We ran r2SCAN on Ir₆RuW in P4/mmm, no. 123 and found that its reflectance (450 nm) is 68 %, its reflectance (550 nm) is 67 %, its reflectance (633 nm) is 67 % and its reflectance (650 nm) is 67 %.
We ran r2SCAN on MoTa₂Ti₄ in P-1, no. 2 and found that its reflectance (450 nm) is 49 %, its reflectance (550 nm) is 54 %, its reflectance (633 nm) is 57 % and its reflectance (650 nm) is 58 %.
When Au3In2Sn in Immm is calculated with r2SCAN, the reflectance (450 nm) is 85 %, the reflectance (550 nm) is 84 %, the reflectance (633 nm) is 83 % and the reflectance (650 nm) is 82 %.
When AlGeY in P-6m2, no. 187 is calculated with r2SCAN, the reflectance (450 nm) is 48 %, the reflectance (550 nm) is 59 %, the reflectance (633 nm) is 62 % and the reflectance (650 nm) is 61 %.
When La₂Mg₄PdRu in Amm2, no. 38 is calculated with r2SCAN, the reflectance (450 nm) is 54 %, the reflectance (550 nm) is 56 %, the reflectance (633 nm) is 57 % and the reflectance (650 nm) is 57 %.
When Mo₆Nb₅W in Immm, no. 71 is calculated with r2SCAN, the reflectance (450 nm) is 58 %, the reflectance (550 nm) is 53 %, the reflectance (633 nm) is 57 % and the reflectance (650 nm) is 59 %.
When BaMg₂Ni in Cmcm, no. 63 is calculated with r2SCAN, the reflectance (450 nm) is 61 %, the reflectance (550 nm) is 58 %, the reflectance (633 nm) is 57 % and the reflectance (650 nm) is 58 %.
When CaN₂ in I4/mmm, no. 139 is calculated with r2SCAN, the reflectance (450 nm) is 58 %, the reflectance (550 nm) is 47 %, the reflectance (633 nm) is 62 % and the reflectance (650 nm) is 63 %.
We ran r2SCAN on AlAu₄CuZn₂ in R-3m, no. 166 and found that its reflectance (450 nm) is 64 %, its reflectance (550 nm) is 66 %, its reflectance (633 nm) is 69 % and its reflectance (650 nm) is 70 %.
When RhIr3Ga4 in P4/mmm is calculated with r2SCAN, the reflectance (450 nm) is 47 %, the reflectance (550 nm) is 46 %, the reflectance (633 nm) is 48 % and the reflectance (650 nm) is 48 %.
We ran r2SCAN on BCLaNi in P4/nmm, no. 129 and found that its reflectance (450 nm) is 42 %, its reflectance (550 nm) is 43 %, its reflectance (633 nm) is 45 % and its reflectance (650 nm) is 45 %.
When V6BP2 in P-62m is calculated with r2SCAN, the reflectance (450 nm) is 54 %, the reflectance (550 nm) is 57 %, the reflectance (633 nm) is 61 % and the reflectance (650 nm) is 62 %.
When C₂GaNb₄Sb in P-6m2, no. 187 is calculated with r2SCAN, the reflectance (450 nm) is 53 %, the reflectance (550 nm) is 53 %, the reflectance (633 nm) is 53 % and the reflectance (650 nm) is 52 %.
We ran r2SCAN on LaPd₂Zn₄ in P4₂/mnm, no. 136 and found that its reflectance (450 nm) is 53 %, its reflectance (550 nm) is 56 %, its reflectance (633 nm) is 59 % and its reflectance (650 nm) is 59 %.
When AuBa₄N in Cmcm, no. 63 is calculated with r2SCAN, the reflectance (450 nm) is 26 %, the reflectance (550 nm) is 29 %, the reflectance (633 nm) is 23 % and the reflectance (650 nm) is 25 %.
When AuHoNi₄ in F-43m, no. 216 is calculated with r2SCAN, the reflectance (450 nm) is 58 %, the reflectance (550 nm) is 65 %, the reflectance (633 nm) is 66 % and the reflectance (650 nm) is 66 %.
When AuFe₄Nb in F-43m, no. 216 is calculated with r2SCAN, the reflectance (450 nm) is 51 %, the reflectance (550 nm) is 60 %, the reflectance (633 nm) is 57 % and the reflectance (650 nm) is 57 %.
We ran r2SCAN on CoCr₃Ta₂ in R-3m, no. 166 and found that its reflectance (450 nm) is 61 %, its reflectance (550 nm) is 63 %, its reflectance (633 nm) is 63 % and its reflectance (650 nm) is 63 %.
When Al₈CaSr₃ in R3m, no. 160 is calculated with r2SCAN, the reflectance (450 nm) is 60 %, the reflectance (550 nm) is 54 %, the reflectance (633 nm) is 60 % and the reflectance (650 nm) is 61 %.
We ran r2SCAN on H₄Nb₅ in I4/m, no. 87 and found that its reflectance (450 nm) is 50 %, its reflectance (550 nm) is 53 %, its reflectance (633 nm) is 55 % and its reflectance (650 nm) is 55 %.
We ran r2SCAN on C15 Al₂Er and found that its reflectance (450 nm) is 60 %, its reflectance (550 nm) is 66 %, its reflectance (633 nm) is 62 % and its reflectance (650 nm) is 61 %.
We ran r2SCAN on Ga₂Mn₃Zn in P4/mmm, no. 123 and found that its reflectance (450 nm) is 49 %, its reflectance (550 nm) is 50 %, its reflectance (633 nm) is 51 % and its reflectance (650 nm) is 51 %.
We ran r2SCAN on AlPd₈Si₂ in C2/m, no. 12 and found that its reflectance (450 nm) is 52 %, its reflectance (550 nm) is 55 %, its reflectance (633 nm) is 55 % and its reflectance (650 nm) is 55 %.
We ran r2SCAN on A15 Ta and found that its reflectance (450 nm) is 51 %, its reflectance (550 nm) is 58 %, its reflectance (633 nm) is 60 % and its reflectance (650 nm) is 62 %.